Mn5Fe4Ni [No. 123] was studied in optPBE-vdW (remark: another spin order may be lower), where its total spin moment equals 16.87 μB per formula unit.
Within r²SCAN, GdLuGe [No. 62] is found to have a total spin moment per formula unit of 8.90 μB.
Within r2SCAN+rVV10, Zn2Te3O8 [No. 15] is found to have a net moment per formula unit of 0.00 μB.
Within PBEsol, FeHf2Ga2 [P4/mbm] (remark: another spin order may be lower) is found to have a total spin moment per formula unit of 1.14 μB.
CdI2-type FeBr2 [P-3m1] was studied in r2SCAN+rVV10, where its total magnetic moment per formula unit equals 0.00 Bohr magnetons.
Within r²SCAN, Tl3Lu2CuCd3Zn3Mn2S13 [No. 8] is found to have a magnetic moment of 0.00 μB per formula unit.
Ba2IrCoCd4 [No. 38] was studied in PBEsol (remark: another spin order may be lower), where its total magnetic moment per formula unit equals 0.92 Bohr magnetons.
Sr2MnTaO6 [No. 12] was studied in r2SCAN+U, where its total spin moment per formula unit equals 0.00 μB.
Mg2V3O8 [No. 12] was studied in WC (remark: other calculations of this phase find no net moment), where its net magnetic moment equals 0.99 μB per formula unit.
Within HSEsol, WV3O8 [No. 65] (remark: other calculations of this phase find no net moment) is found to have a magnetic moment per formula unit of 5.00 μB.
Sr2YbNb4O8Te [No. 11] was studied in PBEsol, where its net moment equals 0.00 μB/formula unit.
TmZr2 [No. 191] was studied in r²SCAN (remark: 4f moments left out), where its magnetic moment equals 0.00 μB/formula unit.
SrCl3 [No. 166] was studied in PBE, where its magnetic moment per formula unit equals 1.0 μB.
Within r2SCAN+D4, WO3 [No. 173] is found to have a magnetic moment of 0.00 μB/formula unit.
Hf3Co8Ni [No. 160] was studied in r²SCAN, where its total magnetic moment per formula unit equals 10.51 μB.
Within r²SCAN, Au2AgGa [No. 59] is found to have a magnetic moment of 0.00 μB/formula unit.
ZnSc4N3 [No. 194] was studied in r²SCAN, where its total spin moment per formula unit equals 0.29 μB.
cubic perovskite BaCrO3 [No. 221] was studied in HSE06 (remark: not the ground state), where its total spin moment equals 2.0 μB/formula unit.
CsAgBiF6 [No. 1] was studied in r²SCAN, where its magnetic moment equals 0.00 μB/formula unit.
Na2SrS2 [No. 164] was studied in r2SCAN+rVV10, where its magnetic moment equals 0.00 μB/formula unit.
Within HSEsol, Ti4MnSe8 [No. 166] (remark: other calculations of this phase find no net moment) is found to have a magnetic moment per formula unit of 5.00 μB.
Cs2(NO3)Br [No. 62] was studied in r2SCAN+rVV10, where its magnetic moment per formula unit equals 0.00 μB.
Within r2SCAN+U, K2NiSnO4 [C2] is found to have a total magnetic moment per formula unit of 2.0 Bohr magnetons.
Within r²SCAN, Li2Al5H [No. 107] is found to have a total magnetic moment of 0.00 μB per formula unit.